Simulation summary

Within r2SCAN+rVV10, LiMnIn4Se8 (space group R3m) is found to have a ρλ along the worst axis of 122 ×10⁻¹⁶ Ω m² and a current spin polarization of 100 %.
Within r2SCAN, tetragonal Cu$_2$ZnInSe$_4$ (space group No. 121) is found to have a hyperbolic spectral bandwidth Δ(ħω) of 0.00 eV and an average interband contribution to Im(ε) in the 800–2500 nm range of 5.3.
Na3TbHfO5 (space group C2/m) was studied in r2SCAN (remark: 4f levels left out), where its computed minimum direct band gap equals 4.86 eV.
Within r2SCAN, orthorhombic CuZnPtO$_4$ (space group No. 74) is found to have an energy above the ground-state hull of 2 meV per atom, a cohesion energy of 4.17 eV atom⁻¹, a mass density of 8.29 g/cm³ and a formation energy with SOC of -0.982 eV atom⁻¹.
cubic Sb$_3$TeSe$_3$ (space group No. 217) was studied in r2SCAN+rVV10, where its K$_0$ equals 32 GPa.
Within r2SCAN with HSE06's shift, amorphous In$_{18.7}$Zn$_{12.3}$Ga$_{11.5}$O$_{57.5}$ (remark: a learned potential made the glass) is found to have a real part of the refractive index at 633 nm of 2.054.
Within HSE06 + spin-orbit coupling, cubic Li$_2$MgSi (space group No. 215) is found to have an intrinsic Seebeck coefficient at room temperature with DOS scattering of -127 μV K⁻¹, an intrinsic Seebeck coefficient at 600 K with DOS scattering of -115 μV K⁻¹ and an intrinsic Seebeck coefficient at 900 K with DOS scattering of -82 μV K⁻¹.
orthorhombic Sr$_2$CdAs$_2$ (space group No. 36) was studied in r2SCAN + spin-orbit coupling (remark: The undoped crystal's own electrons and holes change the coefficient by 10 μV/K or more up to 10¹⁸ per cm³ at 900 K, and the second set's often at heavier doping and lower temperature too. Those values hang on the gap, and on giving electrons and holes the same relaxation time. r2SCAN usually makes a gap too narrow. HSE06 gives these bands a gap of 1.19 eV), where its undoped thermopower at 600 K with ∇T along a equals -152 μV K⁻¹, its undoped thermopower at 900 K with ∇T along a equals -145 μV K⁻¹, its Seebeck coefficient S$_b$ of the undoped material at 600 K equals -606 μV K⁻¹, its Seebeck coefficient S$_b$ of the undoped material at 900 K equals -410 μV K⁻¹, its intrinsic Seebeck coefficient along the c axis at 600 K equals -719 μV K⁻¹ and its intrinsic Seebeck coefficient along the c axis at 900 K equals -484 μV K⁻¹.
orthorhombic FrB$_3$H$_8$ (space group No. 63) was studied in HSE06, where its computed band gap equals 7.1 eV.
orthorhombic La$_3$NiAl$_4$ (space group No. 59) was studied in r2SCAN, where its imaginary part of the interband dielectric function at 3 eV equals 12 and its imaginary part of the interband dielectric function at 5 eV equals 7.5.
tetragonal Zn$_3$BeSe$_4$ (space group No. 121) was studied in GW (G₀W₀@r2SCAN), where its computed minimum direct band gap equals 3.39 eV, its quasiparticle weight at the valence band maximum equals 0.79, its Z(CBM) equals 0.81, its computed band gap in the presence of spin-orbit coupling equals 3.27 eV and its computed direct gap E$_g$,dir with spin-orbit coupling included equals 3.27 eV.
Within r2SCAN+rVV10, KLaTe$_2$(0001) with a PbBr$_2$(001) overlayer is found to have a W$_{sep}$ of 0.40 J m⁻², a minimum interfacial distance of 3.17 angstrom and an interface dipole potential step ΔV of 1.26 eV.
defect chalcopyrite CdGa$_2$S$_4$ was studied in SCAN, where its ΔE$_f$ equals -0.8 eV atom⁻¹.
The (110) surface of monoclinic SrYO (space group No. 12) (slab thickness = 7.8 Å) was studied in GAM, where its density of states within about 0.2 eV of the Fermi energy equals 0.910 states/eV per atom.
Ta2Ni3 (space group P4/nmm) was studied in r2SCAN, where its volume per atom equals 13 Å^3/atom.
Within PET-OMAD-S (machine-learned potential), BaPb2Te3 (space group P-3m1) (remark: without LO-TO splitting) is found to have a top zone-centre optical mode of 120 cm-1.
rhombohedral ScRu$_2$CoGa$_4$ (space group No. 166) was studied in PET-OMat-S (machine-learned potential), where its volume per atom equals 15 Å^3/atom.
Within r2SCAN, monoclinic Mn$_3$Al$_4$Si$_2$C$_2$ (space group No. 15) is found to have a computed band gap of 0.0 eV.
An As self-interstitial (As$_{\mathrm{i}}$) in orthorhombic As$_2$SO$_6$ (space group No. 18) (at the chemical potential limit most favorable to the defect) was studied in r2SCAN+rVV10 with HSE06 band edges (remark: further charges may be stable), where its defect formation energy ΔH$_D$,q (q = -3, E$_F$ = E$_V$) equals 14.63 eV.
tetragonal K$_2$Ca$_2$SbBi (space group No. 99) was studied in PET-OMAD-S (machine-learned potential), where its volume per atom equals 39 Å^3/atom.
Within r2SCAN, rhombohedral K$_2$Cd(TeO$_3$)$_2$ (space group No. 166) is found to have a Te 5p orbital occupancy per atom of 2.0, a DOS-weighted average of E − E$_{VBM}$ over occupied Te 5p states of -3.60 eV, an O 2p orbital occupancy per atom of 5.1 and a DOS-weighted average of E − E$_{VBM}$ over occupied O 2p states of -1.87 eV.
Within r2SCAN+rVV10 with HSE06 band edges, a WS$_2$(0001)/SmSF(001) junction (remark: 4f levels left out) is found to have a ΔE$_v$ (film relative to the substrate) of 1.47 eV and a ΔE$_c$ (film relative to the substrate) of 0.937 eV.
Within r2SCAN+rVV10, tetragonal V$_4$S$_9$Br$_4$ (space group No. 129) is found to have a K$_0$ of 17 GPa.
rhombohedral perovskite CsGeBr$_3$ was studied in r2SCAN+rVV10, where its Cs 5p orbital occupancy per atom equals 6.0, its DOS-weighted average of E − E$_{VBM}$ over occupied Cs 5p states equals -8.74 eV, its Ge 4s orbital occupancy per atom equals 1.9, its DOS-weighted average of E − E$_{VBM}$ over occupied Ge 4s states equals -7.23 eV, its Ge 4p orbital occupancy per atom equals 1.8 and its Br 4p orbital occupancy per atom equals 5.4.
Within a dielectric-dependent hybrid + spin-orbit coupling, an AgNbO$_3$/NaNbO$_3$ heterostructure, coherently strained to (001)-oriented CaHfO$_3$ (remark: this method failed a lab check: barrier for electrons) is found to have a ΔE$_c$ (second layer relative to the first layer) of 0.249 eV.
orthorhombic Hg$_2$CdTe$_2$Se (space group No. 36) was studied in r2SCAN+rVV10, where its elastic constant C$_{11}$ equals 63.6 GPa, its elastic constant C$_{12}$ equals 40.0 GPa, its elastic constant C$_{13}$ equals 31.6 GPa, its elastic constant C$_{22}$ equals 62.8 GPa, its elastic constant C$_{23}$ equals 32.0 GPa and its elastic constant C$_{33}$ equals 77.2 GPa.
ZnSe(001) contacted by RuAl was studied in r2SCAN, where its interface energy E$_{int}$ equals 0.79 J m⁻².
Within evGW@r2SCAN, AlP (space group P42/mnm) (+3% uniaxial strain along [001]) is found to have a computed minimum direct energy gap of 2.389 eV. Experimentally, unstrained AlP (phase not stated) has a smallest direct gap of 3.62 eV (77 K).
MAX-phase Ti$_2$AlN was studied in LAK, where its density of states within about 0.4 eV of the Fermi energy equals 0.421 states/eV per atom.
tetragonal Ba$_2$FeO$_4$ (space group No. 139) was studied in r2SCAN+U, where its imaginary part of the interband dielectric function at 0.5 eV equals 3.8, its imaginary part of the interband dielectric function at 0.75 eV equals 3.3, its imaginary part of the interband dielectric function at 1 eV equals 0.90, its imaginary part of the interband dielectric function at 1.25 eV equals 0.56, its imaginary part of the interband dielectric function at 1.5 eV equals 0.69 and its imaginary part of the interband dielectric function at 2 eV equals 2.4.
Electrons in AgCuGa2Te2Se2 (space group C2) was studied in r2SCAN + spin-orbit coupling (remark: The undoped crystal's own electrons and holes change the coefficient by 10 μV/K or more up to 10¹⁸ per cm³ at 900 K, and the second set's often at heavier doping and lower temperature too. Those values hang on the gap, and on giving electrons and holes the same relaxation time. r2SCAN usually makes a gap too narrow. HSE06 gives these bands a gap of 1.07 eV), where its thermoelectric power at room temperature and a carrier density of 1e+18 cm⁻³ equals -182 μV K⁻¹, its thermoelectric power at room temperature and a carrier density of 1e+19 cm⁻³ equals -61 μV K⁻¹ and its thermoelectric power at room temperature and a carrier density of 1e+20 cm⁻³ equals -38 μV K⁻¹.
tetragonal MnFeCu$_2$Te$_4$ (space group No. 111) was studied in PBEsol (remark: not the ground state), where its mass density equals 6.851 g/cm³, its average nearest-neighbour interatomic distance equals 2.510 angstrom, its cell parameter a equals 5.748 angstrom, its length of lattice vector c equals 5.490 angstrom, its mean interatomic distance between copper and its 4 nearest neighbouring atoms equals 2.544 angstrom and its mean interatomic distance between iron and its 4 nearest neighbouring atoms equals 2.471 angstrom.